We ran r2SCAN+rVV10 on Tl2TeS3 in #62 and found that its volume of the conventional unit cell is 652.6 Å³, its number of atoms in the cell is 24 and its volume per atom is 27.19 Å³.

When TaRhAgCu in #216 is calculated with r2SCAN+rVV10, the volume of the conventional unit cell (Z = 4) is 238.8 Å³ and the volume per atom is 14.92 Å³.

When ScGaO3 in #161 is calculated with MACE-MPA-0 (machine-learned potential), the volume of the conventional unit cell (hexagonal axes, 30 atoms) is 328.6 Å³ and the volume per atom is 10.95 Å³.

When Mg3HgTe4 in #215 is calculated with r2SCAN0, the volume of the conventional unit cell is 269.5 Å³ and the number of formula units Z is 1.